Simulation summary

r2SCAN+rVV10 and r2SCAN predicts that monoclinic AgAlSTe (Cc) has a C46 of -2.4 GPa.
r2SCAN+U predicts that monoclinic AgNiO8Tc2 (C2/m) has an electric field gradient V_zz at Ag of 3.89 ×10²¹ V/m², an asymmetry parameter η of the Ag EFG tensor of 0.13, an electric field gradient V_zz at Ni of -1.57 ×10²¹ V/m², an asymmetry parameter η of the Ni EFG tensor of 0.45, a magnitude of e²qQ/h at the Ni site of 6.14 MHz and a Ni NQR frequency ν_NQR (highest line) of 3.17 MHz.
HSE06 gives rhombohedral Sc2SiTe (R-3m) (biaxial ε_∥ = -1%, (10-10) plane) a mean atomic volume of 22.7 Å3/atom.
r2SCAN+rVV10 predicts that Pb2Te3 (C2/c) has a nearest-neighbour Te–Te distance of 2.80 Å and a Pb–Te nearest-neighbor distance of 3.14 Å.
r²SCAN gives a neutral Ca vacancy in triclinic CaGd4O7 (P-1) (Wyckoff position 2i (0.11, 0.33, 0.06), Ca-rich limit) a formation energy of the unrelaxed defect of 10.64 eV and a variation of the total magnetic moment of 0.0 μB.
r2SCAN+U gives triclinic CrCu7O28Sr16 (P1) (remark: the magnetic order is undecided) a magnetic moment of 0.06 Bohr magnetons per atom.
r²SCAN gives trigonal AlGaN2 (P3m1) a mean on-site interatomic force constant (IFC) for Ga of 318 N/m, a mean on-site interatomic force constant (IFC) for Al of 335 N/m and a mean on-site interatomic force constant (IFC) for N of 327 N/m.
r²SCAN predicts that Ba3Te2O9 (P63/mmc) (at 300 K) has a κ_lat (a axis) of 2.0 W m-1 K-1, a κ_ph ∥ b of 2.0 W m-1 K-1 and a lattice thermal conductivity κ_l in the c direction of 2.3 W m-1 K-1.
HSEsol gives trigonal AlAs3Ga7N5 (P3m1) (biaxial ε_∥ = -4.5%, (0001) plane) a D(E) averaged from about 0.4 eV below to about 0.4 eV above E_F of 0.060 states/eV per atom, an energy difference ΔE with respect to the unstrained lattice of 56.60 meV per atom and a direction-averaged in-plane stress σ_ip (positive for tension) of -14.76 GPa.
r2SCAN+rVV10 shifted to the HSE06 gap gives triclinic C17H15ClO (P-1) a RI (long-wavelength limit) of 1.89, an electronic part of the relative permittivity (ε_el) of 3.59, a real refractive index (589 nm) of 2.02, an optical anisotropy Δn in the long-wavelength limit of 0.613, a Δn at 589 nm of 0.825 and a lowest photon energy with direct absorption coefficient α_dir ≥ 1 μm⁻¹ of 3.07 eV.
r2SCAN+U gives cubic Cr2HgO4 (Fd-3m) (remark: without LO-TO splitting) a highest phonon wavenumber at q = 0 (without LO–TO splitting) of 676 1/cm.
r2SCAN+rVV10 predicts that P63mc CdS(0001)A on P-3m1 BaMg2Sb2(0001) has an ideal work of separation of 0.935 J/m^2, a minimum interfacial distance of 2.63 Å and a potential step due to the interface dipole of 0.589 eV.
PET-OMAD-S (machine-learned potential) predicts that tetragonal AsFSrZn (P4/nmm) (cell parameters taken from BaZnAsF) has a lowest optical-branch frequency at the BZ center (negative for an imaginary mode) of 44.67 1/cm.
r2SCAN+rVV10 shifted to the HSE06 gap predicts that monoclinic CaH4O4P2 (C2/c) has a RI (long-wavelength limit) of 1.60, an electronic part of the relative permittivity (ε_el) of 2.56, a real refractive index (589 nm) of 1.61, an optical anisotropy Δn in the long-wavelength limit of 0.054, a Δn at 589 nm of 0.055 and a ν_d of 58.
HSE06+D3(BJ) gives monoclinic HfSe8V2Zr (P2/m) (P = 4 GPa) a maximum site-projected spin moment of 1.394 μB.
r²SCAN predicts that Ca2MgN6C6O6 (R-3) has a mean atomic volume of 10.0 Å3/atom.
PET-OMAD-S (machine-learned potential) gives trigonal Al4BGaSb6 (P3m1) a bulk modulus B_0 of 54 GPa.
HSE06+D3 predicts that rhombohedral Cl2SSr2 (R-3m) has a magnetic moment of 0.00 Bohr magnetons per atom.
r²SCAN predicts that monoclinic Gd2MoO6 has a pressure derivative of the band gap of -24.7 meV/GPa, a computed volume deformation potential of the band gap a_V of 2.90 eV, a computed rate of change of the minimum vertical gap with the natural logarithm of volume of 2.92 eV, a d(log moment)/d(log volume) of 0.02 and a modulus of hydrostatic compression of 117 GPa.
r²SCAN predicts that a (10-10) slab of rhombohedral FNTh (R-3m) (3.4 Å thick layer) has a surface formation energy of 1.34 J/m^2.
r²SCAN gives MgAg8Ga2 (C2/m) a 4d orbital population per Ag atom (occupied states) of 9.8, a centre of gravity of the occupied Ag 4d states with respect to the Fermi energy of -5.14 eV, a 4s orbital population per Ga atom (occupied states) of 1.4, a centre of gravity of the occupied Ga 4s states with respect to the Fermi energy of -6.30 eV, a 4p orbital population per Ga atom (occupied states) of 2.6 and a centre of gravity of the occupied Ga 4p states with respect to the Fermi energy of -3.48 eV.
r2SCAN + SOC gives monoclinic As3Ga2In (Cc) (remark: The undoped crystal's own electrons and holes change the coefficient by 10 μV/K or more up to 10¹⁸ per cm³ at 900 K, and the second set's often at heavier doping and lower temperature too. Those values hang on the gap, and on giving electrons and holes the same relaxation time. r2SCAN usually makes a gap too narrow. HSE06 gives these bands a gap of 0.91 eV) an undoped Seebeck coefficient along the best-conducting direction at 300 K of -734 μV K⁻¹, an undoped Seebeck coefficient along the best-conducting direction at 600 K of -353 μV K⁻¹, an undoped Seebeck coefficient along the best-conducting direction at 900 K of -227 μV K⁻¹, an undoped Seebeck coefficient along the second-best conducting direction at 300 K of -773 μV K⁻¹, an undoped Seebeck coefficient along the second-best conducting direction at 600 K of -366 μV K⁻¹ and an undoped Seebeck coefficient along the second-best conducting direction at 900 K of -233 μV K⁻¹.
r²SCAN gives the (100) surface of Ca4Fe9O17 (C2) (ending in FeO over 2 O, FeO and CaO) an electron work function of 4.55 eV.
HSE06 gives tetragonal Se4SnSr3 (P4/mmm) a computed direct gap E_g^dir of 1.02 eV, a computed E_g (with SOC) of 0.94 eV and a computed lowest direct bandgap including spin-orbit interaction of 0.96 eV.